compound, symmetry, functional, remark, result
AlIn₂O₆V, R3, r2SCAN+U, -, "unit cell volume (hexagonal axes, Z = 3) 322.8 Å³"
BrLa₃Te₄, Pnma, r²SCAN, -, unit cell volume 1114 Å³; number of atoms in the cell 32
Y2PtSi, Amm2, rev-vdW-DF2, -, unit cell volume (8 atoms) 176.9 Å³
S₂SeTeW₂, Pmn2₁, r2SCAN+D4, -, unit cell volume (12 atoms) 247.0 Å³
α-molybdenum ditelluride, -, optB86b-vdW, -, unit cell volume (Z = 2) 152.0 Å³
AgCrF₆, P1̄, r²SCAN, -, unit cell volume 103.2 Å³; number of atoms in the cell 8; volume per atom 12.90 Å³
CNTa₂Zr₂, P3m1, HSE, -, unit cell volume 89.16 Å³; number of formula units Z 1
NiSc₂Zn, Fm3̄m, r²SCAN, -, unit cell volume (16 atoms) 271.5 Å³
ilmenite-type calcium stannate, -, HSE06+D3, -, unit cell volume (hexagonal axes) 390.3 Å³; number of formula units Z 6
Ag₇O₁₂Y, Im3̄, GGA-PBEsol, -, unit cell volume 469.8 Å³; number of formula units Z 2
Co₂FePd, P2₁/m, MACE-MPA-0 (machine-learned potential), -, unit cell volume (8 atoms) 100.3 Å³
NbTa, R3̄m, MACE-MPA-0 (machine-learned potential), -, unit cell volume (hexagonal axes) 336.8 Å³; number of formula units Z 9
Al₅Mo, P6₃22, PET-MAD-S 1.6 (machine-learned potential), -, unit cell volume 180.6 Å³; number of atoms in the cell 12
Mo₆NaSe₈, R3̄, r²SCAN, -, "unit cell volume (hexagonal axes, 45 atoms) 964.4 Å³"
Al₃As₃Ga₅Sb₅, Pm, PET-OMat-S (machine-learned potential), -, unit cell volume 449.2 Å³; number of atoms in the cell 16
La₃Si₂, P4/mbm, "PET-OMat (a learned potential that was trained on PBE), at its own relaxed structure and not DFT's", -, unit cell volume (Z = 2) 279.8 Å³
Zr2HfN3, P-3m1, GGA-PBEsol, -, unit cell volume 69.99 Å³; number of atoms in the cell 6
Ni2Cu, P-3m1, GGA-PBEsol, -, unit cell volume 31.92 Å³; number of atoms in the cell 3
CGe₂Si, Pmm2, PET-OMat-S (machine-learned potential), -, unit cell volume 204.6 Å³; number of formula units Z 3; volume per atom 17.05 Å³
BaFeN₃, Cmcm, r²SCAN, -, unit cell volume 303.4 Å³; number of formula units Z 4
BrPS, Ama2, r2SCAN+D4, -, unit cell volume 348.0 Å³; number of atoms in the cell 12; volume per atom 29.00 Å³
HgZn2Se3, Imm2, r²SCAN, -, unit cell volume (12 atoms) 297.0 Å³
Ga₂Mo, Fddd, r²SCAN, -, unit cell volume 363.4 Å³; number of formula units Z 8; volume per atom 15.14 Å³
Al₅Mg, C2/m, GGA-PBE, -, unit cell volume 209.1 Å³; number of formula units Z 2
HfNbMo2, Fm-3m, r²SCAN, -, unit cell volume (Z = 4) 277.2 Å³
HfLa₂O₅, Pnma, r²SCAN, -, unit cell volume 497.3 Å³; number of formula units Z 4
Ag₄SSe, R3̄m, r²SCAN, -, unit cell volume (hexagonal axes) 722.6 Å³; number of formula units Z 6
AgIr, P4/mmm, TPSS, doubtful, unit cell volume 31.30 Å³; number of atoms in the cell 2
Hf₂O₆PbSr, Pmm2, GGA-PBE, doubtful, unit cell volume (Z = 1) 145.7 Å³; volume per atom 14.57 Å³
CdIn2HfO6, P-6m2, r2SCAN+D3(BJ), -, unit cell volume (Z = 1) 136.7 Å³
CGeSiSn, P3m1, rev-vdW-DF2, -, unit cell volume 217.3 Å³; number of formula units Z 3; volume per atom 18.11 Å³
AlFe₃Si₂, P3̄m1, r²SCAN, -, unit cell volume 62.76 Å³; number of formula units Z 1